DFT results

La$_{4}$Mg$_{3}$Ni$_{2}$ (P2/m) was studied in r2SCAN, where its modulus of rigidity (G) equals 13.7 GPa, its Young's modulus of elasticity equals 36.6 GPa, its Poisson ratio (ν) equals 0.33, its ρ$_{calc}$ equals 5.08 g/cm³, its K equals 36.1 GPa and its universal anisotropy index A^U equals 2.0.
Ti$_{8}$C$_{3}$N$_{2}$ (C2/m) was studied in r2SCAN, where its modulus of rigidity (G) equals 117 GPa, its Young's modulus of elasticity equals 288 GPa, its Poisson ratio (ν) equals 0.23, its ρ$_{calc}$ equals 4.74 g/cm³, its K equals 181 GPa and its universal anisotropy index A^U equals 0.42.
Mn$_{3}$PdAl$_{4}$ (Pmmm) was studied in r2SCAN, where its modulus of rigidity (G) equals 69.3 GPa, its Young's modulus of elasticity equals 171 GPa, its Poisson ratio (ν) equals 0.24, its ρ$_{calc}$ equals 5.64 g/cm³, its K equals 106 GPa and its universal anisotropy index A^U equals 1.7.
Within r2SCAN, AlGaSi2Tc2 (P4mm, #99) is found to have a modulus of rigidity (G) of 162 GPa and a Young's modulus of elasticity of 385 GPa.
Within r2SCAN, BaNi$_{6}$B$_{4}$ (P-3m1) is found to have a modulus of rigidity (G) of 44.9 GPa, a Young's modulus of elasticity of 123 GPa, a Poisson ratio (ν) of 0.37, a ρ$_{calc}$ of 6.53 g/cm³, a K of 157 GPa and a universal anisotropy index A^U of 4.9.
ordered CaMg$_{0.5}$Zn$_{0.5}$ (P4/mmm) was studied in r2SCAN, where its modulus of rigidity (G) equals 18.7 GPa, its Young's modulus of elasticity equals 46.4 GPa, its Poisson ratio (ν) equals 0.24, its ρ$_{calc}$ equals 2.54 g/cm³, its K equals 30.1 GPa and its universal anisotropy index A^U equals 2.0.
Within r2SCAN, Ba$_{3}$SbO$_{6}$ (P2$_{1}$/c) is found to have a modulus of rigidity (G) of 29.0 GPa, a Young's modulus of elasticity of 78.7 GPa, a Poisson ratio (ν) of 0.36, a ρ$_{calc}$ of 5.97 g/cm³, a K of 91.6 GPa and a universal anisotropy index A^U of 1.5.
Within r2SCAN, 4H-silicon carbide is found to have a modulus of rigidity (G) of 202 GPa and a Young's modulus of elasticity of 468 GPa. As measured, SiC (P63mc) has a Young's modulus of 440 GPa (4-layer polytype, ceramic, mixed 4H/6H, powder with 0.22 wt% O, 3.19 g/cm3). As measured, SiC (phase not stated) has a shear modulus of 190 GPa (ceramic, approximate value).
Ca$_{5}$Au$_{4}$Zn (P4/mmm) was studied in r2SCAN, where its modulus of rigidity (G) equals 20.5 GPa, its Young's modulus of elasticity equals 54.3 GPa, its Poisson ratio (ν) equals 0.32, its ρ$_{calc}$ equals 7.41 g/cm³, its K equals 51.2 GPa and its universal anisotropy index A^U equals 0.07.
Within r2SCAN+rVV10, C$_{14}$H$_{12}$CuN$_{4}$O$_{4}$ (C2/c) is found to have a modulus of rigidity (G) of 9.9 GPa, a Young's modulus of elasticity of 25.7 GPa, a Poisson ratio (ν) of 0.30, a ρ$_{calc}$ of 1.77 g/cm³, a K of 18.0 GPa and a universal anisotropy index A^U of 7.5.
Within r2SCAN+rVV10, C$_{16}$H$_{6}$AuCuF$_{10}$N$_{2}$ (P1) is found to have a modulus of rigidity (G) of 6.0 GPa, a Young's modulus of elasticity of 16.0 GPa, a Poisson ratio (ν) of 0.32, a ρ$_{calc}$ of 2.78 g/cm³, a K of 13.6 GPa and a universal anisotropy index A^U of 5.5.
HgGeS (P3m1) was studied in r2SCAN+rVV10, where its modulus of rigidity (G) equals 8.3 GPa, its Young's modulus of elasticity equals 22.6 GPa, its Poisson ratio (ν) equals 0.35, its ρ$_{calc}$ equals 6.76 g/cm³, its K equals 23.0 GPa and its universal anisotropy index A^U equals 13.